Computed values

According to DFT-r2SCAN, the Li₄Tb₃Sn₄(121) surface (#71) (remark: on (121), N next to Li and Tb, H to Sn and Tb) has an energy of NH3's fragments side by side in r2SCAN of -1.32 eV.